First-principles data

Formula & Space group & Theory & Unit cell volume (3 atoms) [Å³] \\
\hline
1T-tin diselenide & P$\bar{3}$m1 & PBE+D3(BJ) & 76.73 \\